Calculated properties

At the r²SCAN level, orthorhombic LaNOSr (#57) shows a number of electrons in occupied 5d states per La atom of 1.6, a mean energy of the filled lanthanum 5d states measured from the valence band edge of -2.03 eV, a number of electrons in occupied 4f states per La atom of 0.2, a mean energy of the filled lanthanum 4f states measured from the valence band edge of -1.39 eV, a number of electrons in occupied 2p states per O atom of 5.2 and a mean energy of the filled oxygen 2p states measured from the valence band edge of -2.95 eV.
At the PBEsol level, orthorhombic Ga4HfSb4ScZr2 (#44) shows an incompressibility of 88 GPa.